First-principles data

Crystal; Symmetry; Method; Absorption cross section per unit volume of a small sphere in water from 400 to 700 nm [μm²/μm³]; Absorption cross section per unit volume of a small sphere in water from 700 to 1350 nm [μm²/μm³]
Rh4CuAl3; Pmmm; r2SCAN; 17; 5.5
HfCuAu; I4mm; r2SCAN; 13; 5.0
Fe4Co3; I4/mmm; r2SCAN; 14; 6.1
LaNi4Pd; Cmmm; r2SCAN; 15; 4.3
Nb5Pd; Cmmm; r2SCAN; 12; 2.6
Li2AuSn; F-43m; r2SCAN; 30; 3.2
Zr6GaBi; Pm-3; r2SCAN; 16; 5.0
ScPdCu; Cmcm; r2SCAN; 19; 6.8
SrPd4Ga2Al; R-3m; r2SCAN; 35; 3.6
SrPd6Pt6; Immm; r2SCAN; 16; 3.2
Mg2Pd4SnBi; R-3m; r2SCAN; 19; 8.2
LaYW2C3; Cm; r2SCAN; 18; 5.7
SrAg2ZnGa; Imm2; r2SCAN; 23; 3.8
ErGa6; P4/nbm; r2SCAN; 7.4; 2.5
Pd2Pt5In; Pbam; r2SCAN; 15; 2.9
Sc2Pt; P-62m; r2SCAN; 16; 7.3
ErPd2Sn; Fm-3m; r2SCAN; 25; 5.8
MgIn2Sn2; P4/mbm; r2SCAN; 7.1; 2.1
Ca2PdPt4Ge3; P-4m2; r2SCAN; 22; 5.9
La2Y2Pt3; I213; r2SCAN; 23; 4.8
BaAuGa2Si; Imm2; r2SCAN; 13; 6.4